Simulation summary

[HSE06] Ga2Cu2TeS3 in C2, monoclinic, vacant gallium site (Va_Ga): (-/2-) double acceptor level above the valence band = 0.66 eV, (-/2-) double acceptor level below the conduction band = 1.11 eV, (2-/3-) triple acceptor level above the valence band = 1.25 eV, (2-/3-) triple acceptor level below the conduction band = 0.52 eV
[WC] Rh2CrAg in P4/mmm, tetragonal, lattice fixed to that of MgCrRh2: total magnetic moment per atom = 0.39 μB/atom
[HSE06 with spin–orbit coupling] LiKTe in P4/nmm, tetragonal, holes: 600 K Seebeck coefficient when doped to 1e+18 carriers per cubic centimeter = 621 μV/K, 600 K Seebeck coefficient when doped to 1e+19 carriers per cubic centimeter = 423 μV/K, 600 K Seebeck coefficient when doped to 1e+20 carriers per cubic centimeter = 231 μV/K, 600 K Seebeck coefficient when doped to 1e+21 carriers per cubic centimeter = 96 μV/K
[r2SCAN+rVV10] film of Fm-3m ThSe(100) on P4/nmm LaSF(001): shortest nearest-neighbor distance across the interface = 2.85 Å, interface dipole = -1.49 eV
[HSE06] HgNa2S2 in I4/mmm, tetragonal: volume = 26.3 Å³ per atom
[r2SCAN+rVV10] C3H7CdNO6 in Pna2_1, orthorhombic: me* (DOS) = 13 m₀, effective density of states at the conduction band edge at 300 K = 1.1e+21 cm⁻³, CB1–CB2 separation = 0.00 eV, hole effective mass mh* = 31 m₀, hole DOS mass mdh = 19 m₀, NV (300 K) = 2.1e+21 cm⁻³
[r2SCAN+rVV10 with HSE06 band edges] 1L-Cu2WS4/1L-PtSe2: CBM of Cu2WS4 relative to PtSe2 = 0.279 eV
[PBEsol] Hf2CN in C2/m, at 3 GPa: volume = 11.7 Å³ per atom
[r2SCAN] Al13Mg16 in I-43m, cubic: total magnetic moment per atom = 0.00 μB/atom
[r2SCAN] Zr2Zn2Sn in Cmmm: shear modulus = 62.9 GPa, Young's modulus = 159 GPa, Poisson's coefficient ν = 0.27, calculated density = 7.62 g/cc, inverse volume compressibility = 113 GPa, universal elastic anisotropy index = 0.50
[r2SCAN with HSE06 band edges] Y4Si2O7S3 in I4_1/amd, tetragonal, vacant oxygen site (Va_O), 32i site, fractional coordinates 0.12, 0.11, 0.04, growth regime where this defect forms most readily (remark: further charges may be stable): formation energy for EF in the middle of the band gap = 1.16 eV
[r2SCAN] ZrTaSr2O6 in R-3, rhombohedral: volume = 13.5 Å³ per atom